Task: estimate the r2SCAN-L result for La2PdAs2 (lanthanum palladium arsenide) (P63/mmc) (1.5 GPa).
Answer: reflectance R at λ = 589 nm 36.67 %, 589 nm refractive index 3.307, optical extinction coefficient at a wavelength of 589 nm 1.530, 193 nm refractive index 1.636 and optical extinction coefficient at a wavelength of 193 nm 2.130

Q: What does r²SCAN give for YPtPO (P4/nmm) (with the lattice vectors of LaPtPO)?
A: The reflectance R at λ = 589 nm is 20.64 %, the 589 nm refractive index is 2.615, the optical extinction coefficient at a wavelength of 589 nm is 0.334, the 193 nm refractive index is 2.225 and the optical extinction coefficient at a wavelength of 193 nm is 1.268.

Q: What does GGA-PBEsol give for Ru6Al4SiGe (C2/m) (under uniaxial strain of +1% in the [100] direction, other dimensions fixed)?
A: The reflectance R at λ = 589 nm is 33.18 %, the 589 nm refractive index is 2.825, the optical extinction coefficient at a wavelength of 589 nm is 1.510, the 193 nm refractive index is 2.841 and the optical extinction coefficient at a wavelength of 193 nm is 1.650.

Task: estimate the LAK result for SrCaFeSnO6 (F-43m).
Answer: reflectance R at λ = 589 nm 11.21 %, 589 nm refractive index 1.751, optical extinction coefficient at a wavelength of 589 nm 0.566, 193 nm refractive index 2.167 and optical extinction coefficient at a wavelength of 193 nm 0.575

Q: What does TASK give for KBiN2 (potassium bismuth nitride) (Fd-3m)?
A: The reflectance R at λ = 589 nm is 19.00 %, the 589 nm refractive index is 1.290, the optical extinction coefficient at a wavelength of 589 nm is 1.061, the 193 nm refractive index is 1.552 and the optical extinction coefficient at a wavelength of 193 nm is 0.649.

Q: What does PBEsol+D3(BJ) give for Ga4N2PAs (Amm2)?
A: The reflectance R at λ = 589 nm is 29.14 %, the 589 nm refractive index is 3.278, the optical extinction coefficient at a wavelength of 589 nm is 0.450, the 193 nm refractive index is 2.089 and the optical extinction coefficient at a wavelength of 193 nm is 2.587.

Task: estimate the M11-L result for intermetallic ScPt2Au (P4/mmm).
Answer: reflectance R at λ = 589 nm 61.82 %, 589 nm refractive index 4.070, optical extinction coefficient at a wavelength of 589 nm 4.115, 193 nm refractive index 1.196 and optical extinction coefficient at a wavelength of 193 nm 1.652

Q: What does r2SCAN+rVV10 give for MnRh3O8 (R-3m) (remark: doubtful)?
A: The reflectance R at λ = 589 nm is 22.17 %, the 589 nm refractive index is 2.578, the optical extinction coefficient at a wavelength of 589 nm is 0.669, the 193 nm refractive index is 1.725 and the optical extinction coefficient at a wavelength of 193 nm is 1.637.

Q: What does GGA-PBEsol give for CuO (copper oxide) (P63mc)?
A: The reflectance R at λ = 589 nm is 40.16 %, the 589 nm refractive index is 1.189, the optical extinction coefficient at a wavelength of 589 nm is 1.777, the 193 nm refractive index is 1.688 and the optical extinction coefficient at a wavelength of 193 nm is 0.629.
Experimentally, CuO (tenorite, C2/c) has a refractive index of 2.63 (at 589 nm).

Task: estimate the BEEF-vdW result for AsAlNSb (P3m1) (with the lattice vectors of InAlNSb).
Answer: reflectance R at λ = 589 nm 43.77 %, 589 nm refractive index 2.737, optical extinction coefficient at a wavelength of 589 nm 2.346, 193 nm refractive index 1.228 and optical extinction coefficient at a wavelength of 193 nm 2.164

Q: What does GGA-PBEsol give for intermetallic MgMn2Rh3 (P4/mmm)?
A: The reflectance R at λ = 589 nm is 57.89 %, the optical extinction coefficient at a wavelength of 589 nm is 3.544, the 193 nm refractive index is 0.948 and the optical extinction coefficient at a wavelength of 193 nm is 1.924.

Task: estimate the r²SCAN result for Mn4GaC2As (P-6m2) (3 GPa).
Answer: reflectance R at λ = 589 nm 52.60 %, 589 nm refractive index 3.626, optical extinction coefficient at a wavelength of 589 nm 3.034, 193 nm refractive index 1.551 and optical extinction coefficient at a wavelength of 193 nm 2.572

Task: estimate the SCAN result for V3B2 (vanadium boride) (P4/mbm) (-1.6% biaxial strain parallel to (001)).
Answer: reflectance R at λ = 589 nm 54.70 %, 589 nm refractive index 3.629, optical extinction coefficient at a wavelength of 589 nm 3.259, 193 nm refractive index 1.969 and optical extinction coefficient at a wavelength of 193 nm 2.301

Task: estimate the GGA-PBEsol result for Bi2Ir2O7 (bismuth iridium oxide) (Fd-3m).
Answer: reflectance R at λ = 589 nm 16.03 %, 589 nm refractive index 2.251, optical extinction coefficient at a wavelength of 589 nm 0.394, 193 nm refractive index 1.700 and optical extinction coefficient at a wavelength of 193 nm 1.637

Q: What does DD-PBE0 give for Na2MnSnS4 (sodium manganese tin sulfide) (I-4) (with the lattice vectors of Na2MnSnSe4)?
A: The reflectance R at λ = 589 nm is 15.36 %, the 589 nm refractive index is 2.289, the optical extinction coefficient at a wavelength of 589 nm is 0.000, the 193 nm refractive index is 2.350 and the optical extinction coefficient at a wavelength of 193 nm is 1.135.

Task: estimate the r²SCAN result for Lu3AlN (lutetium aluminum nitride) (Pm-3m).
Answer: reflectance R at λ = 589 nm 53.55 %, 589 nm refractive index 3.904, 193 nm refractive index 1.229 and optical extinction coefficient at a wavelength of 193 nm 1.591

Task: estimate the G0W0+BSE result for CaBi2ZrO6 (calcium bismuth zirconium oxide) (R3).
Answer: reflectance R at λ = 589 nm 18.29 % and 589 nm refractive index 2.495

Task: estimate the MN15-L result for intermetallic Zr3Pt3Al2Ga (Amm2).
Answer: reflectance R at λ = 589 nm 58.45 %, 589 nm refractive index 3.720, optical extinction coefficient at a wavelength of 589 nm 3.679, 193 nm refractive index 1.641 and optical extinction coefficient at a wavelength of 193 nm 2.118

Task: estimate the GGA-PBEsol result for intermetallic MoCuAl2 (P4/mmm) (-1.2% biaxial strain parallel to (100)).
Answer: reflectance R at λ = 589 nm 48.22 %, 589 nm refractive index 3.229, optical extinction coefficient at a wavelength of 589 nm 2.657, 193 nm refractive index 2.051 and optical extinction coefficient at a wavelength of 193 nm 2.544

Task: estimate the rSCAN result for W2C (P-31m).
Answer: reflectance R at λ = 589 nm 51.26 %, 589 nm refractive index 3.376, optical extinction coefficient at a wavelength of 589 nm 2.926, 193 nm refractive index 2.205 and optical extinction coefficient at a wavelength of 193 nm 2.249

Task: estimate the GGA-PBEsol result for Ga3Al3N4As2 (P3m1) (with the lattice vectors of Ga3Al3N4P2) (remark: doubtful).
Answer: reflectance R at λ = 589 nm 16.46 %, 589 nm refractive index 2.290 and optical extinction coefficient at a wavelength of 589 nm 0.376

Task: estimate the r²SCAN result for PdPtCu2O4 (P2/m) (-2% uniaxial strain along [001]).
Answer: reflectance R at λ = 589 nm 67.52 %, 589 nm refractive index 1.195, optical extinction coefficient at a wavelength of 589 nm 3.147, 193 nm refractive index 1.052 and optical extinction coefficient at a wavelength of 193 nm 1.154

Q: What does r²SCAN give for intermetallic YAu4Cu2 (I4/mmm)?
A: The reflectance R at λ = 589 nm is 62.99 %, the 589 nm refractive index is 2.025, the optical extinction coefficient at a wavelength of 589 nm is 3.568, the 193 nm refractive index is 1.207 and the optical extinction coefficient at a wavelength of 193 nm is 1.824.

Q: What does rev-vdW-DF2 give for intermetallic IrSn2Pb2 (Pnc2)?
A: The reflectance R at λ = 589 nm is 63.96 %, the 193 nm refractive index is 0.722 and the optical extinction coefficient at a wavelength of 193 nm is 2.189.